DFT results

r2SCAN+rVV10 gives InMgRbCl6 [P312, no. 149] a unit cell volume of 264.5 Å³, a number of atoms in the cell of 9 and a volume per atom of 29.39 Å³.
AM05 gives Cd2SiO4 [C2/m] a unit cell volume (Z = 2) of 153.2 Å³.
DFT-PBEsol gives GaLaGe [I41md, no. 109] a cell volume V (12 atoms) of 270.5 Å³.
DFT-r2SCAN predicts that NaF [F-43m, no. 216] has a unit-cell volume of 129.8 Å³, a number of formula units Z of 4 and a volume per atom of 16.22 Å³.
DFT-r2SCAN gives YbCaH2Cl2 [P4mm, no. 99] a unit-cell volume (Z = 1) of 98.52 Å³.
DFT-PBEsol predicts that La2O3 [Pnma] has a unit cell volume (20 atoms) of 307.8 Å³.
DFT-r2SCAN predicts that Li2O2·2H2O [Immm] has a cell volume of 201.8 Å³ and a number of atoms in the cell of 20.
MACE-MPA-0 (machine-learned potential) predicts that RuCo3NiSi10 [Cm] has a volume of the conventional unit cell of 404.4 Å³, a number of formula units Z of 2 and a volume per atom of 13.48 Å³.
PET-OMat-S (machine-learned potential) predicts that V2Ni [Fmmm] has a unit cell volume (Z = 4) of 148.5 Å³.
DFT-PBE predicts that CeScSi-type TiGdGe has a cell volume of 259.2 Å³ and a number of formula units Z of 4.
DFT-PBEsol predicts that Ga2Mg5Ca [Immm, no. 71] has a unit-cell volume (Z = 2) of 361.2 Å³.
DFT-HSE06 gives Bi2Sr2O4BrCl [Pm, no. 6] a cell volume of 227.9 Å³ and a number of atoms in the cell of 10.
MACE-MPA-0 (machine-learned potential) predicts that RhFeSrP2 [I-4m2, no. 119] has a volume of the conventional unit cell of 177.3 Å³, a number of atoms in the cell of 10 and a volume per atom of 17.73 Å³.
DFT-r2SCAN gives CdCaO2 [P4/mmm, no. 123] a unit cell volume (Z = 1) of 53.40 Å³ and a volume per atom of 13.35 Å³.
rVV10 gives ilmenite-type TiSnO3 [R-3, no. 148] a cell volume V (hexagonal axes, Z = 6) of 470.3 Å³.
rVV10 predicts that VCu2S4 [P-42m, no. 111] has a cell volume V (7 atoms) of 147.3 Å³ and a volume per atom of 21.04 Å³.